{"formula": "Ag2ZnGeTe2Se2", "sg": "P1, triclinic", "xc": "PET-MAD-S 1.6 (machine-learned potential)", "volume [Å³/atom]": 27.6}
{"formula": "BaSrCaMoO6", "sg": "F-43m, cubic", "xc": "DFT (r2SCAN)", "formation energy [eV/atom]": -2.90}
{"formula": "Ga2In3N5", "sg": "R3m", "xc": "MACE-MPA-0 (machine-learned potential)", "lowest optical phonon at the zone centre (negative if imaginary) [cm⁻¹]": 53.13}
{"formula": "La3PdPt3Ga4", "sg": "Imm2, orthorhombic", "xc": "DFT (PBEsol)", "longitudinal speed of sound in a polycrystal [km/s]": 3.653, "transverse speed of sound in a polycrystal [km/s]": 1.565, "elastic Debye temperature [K]": 191.8}
{"formula": "Ni3IrSb8", "sg": "P2/m, monoclinic", "xc": "DFT (r2SCAN)", "bulk modulus [GPa]": 102}
{"formula": "Co6OF11", "sg": "C2, monoclinic", "xc": "r²SCAN+U", "site moments (O) [μB]": 0.34}
{"formula": "La3YO6", "sg": "Ia-3", "case": "holes", "xc": "HSE06 with spin–orbit coupling", "Seebeck coefficient at 300 K (doping 1e+18 per cm³) [μV/K]": 549, "Seebeck coefficient at 300 K (doping 1e+19 per cm³) [μV/K]": 353, "Seebeck coefficient at 300 K (doping 1e+20 per cm³) [μV/K]": 174, "Seebeck coefficient at 300 K (doping 1e+21 per cm³) [μV/K]": 59}
{"formula": "LuTaO4 (lutetium orthotantalate)", "sg": "P2/c, monoclinic", "case": "[010] axis strained uniaxially by +2.4%", "xc": "PET-MAD-S 1.6 (machine-learned potential)", "remark": "without LO-TO splitting", "highest zone-center phonon frequency [cm-1]": 790}